DFT results

Formula	Space group	Method	Result
W4Cr9	R-3m	r2SCAN	largest spin magnetic moment in an atom-centered sphere 1.99 Bohr magnetons
Ti-Co-Zn compound Ti3Co2Zn	No. 123	r2SCAN	largest spin magnetic moment in an atom-centered sphere 1.44 Bohr magnetons
K2RhS2 (potassium rhodium sulfide)	No. 71	r2SCAN	largest spin magnetic moment in an atom-centered sphere 0.48 Bohr magnetons
Y3CAs	No. 63	r2SCAN	largest spin magnetic moment in an atom-centered sphere 0.11 Bohr magnetons
CaMnS2O8	No. 164	r2SCAN+U	largest spin magnetic moment in an atom-centered sphere 4.29 Bohr magnetons
Ag2CrZr2S6 (silver chromium zirconium sulfide)	No. 13	r2SCAN	largest spin magnetic moment in an atom-centered sphere 2.74 Bohr magnetons
SrLa3Fe4O12 (strontium lanthanum iron oxide)	No. 6	r2SCAN+U	largest spin magnetic moment in an atom-centered sphere 3.81 Bohr magnetons; relative energy of the lowest-lying non-altermagnetic spin structure (lowest altermagnet taken as zero) -30 meV per magnetic atom
EuFe2Cl8 (europium iron chloride)	No. 13	r2SCAN+U+rVV10	largest spin magnetic moment in an atom-centered sphere 6.65 Bohr magnetons; relative energy of the lowest-lying non-altermagnetic spin structure (lowest altermagnet taken as zero) -13 meV per magnetic atom